First-principles data

Ta2Pd9Al in P4/mmm | r2SCAN | CIELAB lightness L* 83 | CIELAB a* -2 | b* coordinate in CIELAB colour space 1 | C*ab 3
rhombohedral BiIrS2 in R-3m | r2SCAN | bismuth electric field gradient (Vzz) 54.7 ×10²¹ V/m² | asymmetry parameter η of the Bi EFG tensor 0.00 | modulus of the bismuth nuclear quadrupole coupling e²Qq/h 558 MHz | frequency of the uppermost Bi NQR line 93.1 MHz | asymmetry parameter η of the S EFG tensor 0.00
1L-HfSe2/chromium(110) | r2SCAN+rVV10 with HSE06 band edges (remark: the sheet didn't stay whole; this method failed a lab check: a barrier's change between two contacts, against spectra) | n-type SBH 0.516 eV | p-type SBH 0.62 eV
1L-HfS2/ruthenium(11-20) | r2SCAN+rVV10 (remark: the sheet didn't stay whole) | work of adhesion W_adh for rigid separation 2.81 J/m2 | monolayer–substrate separation 1.34 Å | contact work function 4.45 eV | sheet-induced vacuum level shift 0.716 eV
R-3 Ba2BiSbO6(11-20) on Pm-3m BaZrO3(110) | r2SCAN+rVV10 | separation work 2.50 J/m2 | shortest interatomic distance across the interface 2.04 Å | dipole-induced potential shift at the interface 0.159 eV
ScNbSnC in P-3m1 | r2SCAN | volume 17 Å3/atom
hexagonal LaNi3Sn2 in P-62m | r2SCAN | bulk resistivity times mean free path along the axis where the product is largest 46.1 ×10⁻¹⁶ Ω m²
rhombohedral Mg4N2BrI in R-3m | HSE06 | formation enthalpy -0.9 eV atom⁻¹
orthorhombic potassium tetrathiomolybdate in Pnma | r2SCAN | bulk modulus 17 GPa
rhombohedral ScC3O6H3 in R3m | LDA | calculated bandgap 3.5 eV
Pnma Ca2Si(100) on Fm-3m GeTe(100) | r2SCAN+rVV10 with HSE06 band edges | valence band offset (Ca2Si relative to GeTe) -0.10 eV | conduction band offset (Ca2Si relative to GeTe) 0.30 eV
AgTiS2 in P63/mmc | r2SCAN | hyperbolic bandwidth 0.00 eV | interband ε2 averaged over 800–2500 nm 10
cubic MgRh2Zn in Fm-3m | r2SCAN | λ 0.240 | electron mean free path at 300 K 13.69 nm
monoclinic AgCNS in C2/c, [100] axis strained uniaxially by +1.5% | evGW0@r2SCAN | calculated smallest valence-to-conduction band gap at the same k-point 4.221 eV
orthorhombic Zn3BeO4 in Pmn2_1 | r2SCAN | rms vibrational amplitude of O in the a direction at 298 K 0.075 Å | O rms displacement from equilibrium along b, ⟨u_b²⟩^(1/2), at 298 K 0.075 Å | u_rms,∥c(O, 298 K) 0.076 Å
orthorhombic CsNaZrTe3 in Cmcm | r2SCAN+rVV10 | shortest Zr–Te bond length 2.67 Å | shortest Na–Te bond length 2.97 Å | shortest Cs–Te bond length 3.95 Å
monoclinic CoPtRu6Si8 in Pm | AM05 | density of states within about 0.4 eV of the Fermi energy 0.564 states/eV per atom | spin polarisation near the Fermi level -4.32 % | largest single-site spin moment (m_max) 0.407 μB
tetragonal LaAuSb2 in I4/mmm | r2SCAN+rVV10 | interband ε2 at 3 eV 16 | interband ε2 at 5 eV 6.8
rhombohedral Ca2Rh3Cd in R-3m | HSE06 (remark: without LO-TO splitting) | highest-frequency Γ mode without LO–TO splitting 249 cm^-1
LaMn2Si2 in I4/mmm, (103) surface, no spin | r2SCAN | surface formation energy 1.5 J/m2
tetragonal CaMo2O4 in I4_1/amd, [100] axis strained uniaxially by +1.2% | PBEsol | minimum optical phonon frequency ω_min at the Γ point (imaginary modes negative) -326.7 cm^-1
trigonal CsLiGeF6 in P312, biaxially strained by +1.5% in the (0001) plane | HSE06 | minimum optical phonon frequency ω_min at the Γ point (imaginary modes negative) 45.13 cm^-1
ruthenium dioxide (110) (P4_2/mnm)/cadmium fluoride (110) (Fm-3m) junction, lattice match 2 | r2SCAN+rVV10 | shortest interatomic distance across the interface 2.06 Å | dipole-induced potential shift at the interface 1.26 eV
monoclinic Ba2GaSnP in P2_1/m | r2SCAN + SOC (remark: The undoped crystal's own electrons and holes change the coefficient by 10 μV/K or more up to 10¹⁹ per cm³ at 300 K, up to 10²⁰ at 600 K and up to 10²⁰ at 900 K, and the second set's often at heavier doping and lower temperature too. Those values hang on the gap, and on giving electrons and holes the same relaxation time. r2SCAN usually makes a gap too narrow. HSE06 gives these bands a gap of 0.25 eV) | intrinsic conductivity per unit relaxation time (σ/τ) along the best-conducting principal axis at T = 300 K 2.9 ×10¹⁸ per Ω m s | intrinsic conductivity per unit relaxation time (σ/τ) along the best-conducting principal axis at T = 600 K 11 ×10¹⁸ per Ω m s | intrinsic conductivity per unit relaxation time (σ/τ) along the best-conducting principal axis at T = 900 K 20 ×10¹⁸ per Ω m s | relaxation-time-normalized conductivity at 300 K (undoped, second-highest principal value) 0.78 ×10¹⁸ per Ω m s | relaxation-time-normalized conductivity at 600 K (undoped, second-highest principal value) 2.6 ×10¹⁸ per Ω m s | relaxation-time-normalized conductivity at 900 K (undoped, second-highest principal value) 4.5 ×10¹⁸ per Ω m s